CdZnGa₄O₈ (#12) by MACE-MPA-0 (machine-learned potential) => cell volume V (28 atoms) 316.5 Å³
CdHgZn₄Te₆ (#156) by LDA => cell volume V 359.5 Å³, number of formula units Z 1
Co₂Si₃ (#54) by r²SCAN => cell volume V 234.2 Å³, number of formula units Z 4
Sn₅SeTe₄ (#139) by MACE-MPA-0 (machine-learned potential) => cell volume V 634.6 Å³, number of atoms in the cell 20
Ca3Zn3Al2 (Pnma) by r²SCAN => cell volume V (Z = 4) 745.0 Å³
NbAg₂ (#71) by r²SCAN => cell volume V (Z = 2) 103.2 Å³, volume per atom 17.19 Å³
Mo2Zn2C (P63/mmc) by r²SCAN => cell volume V (Z = 2) 144.9 Å³
Ba3Bi2Al2O3 (R32) by r²SCAN => cell volume V (hexagonal axes) 831.3 Å³, number of formula units Z 3, volume per atom 27.71 Å³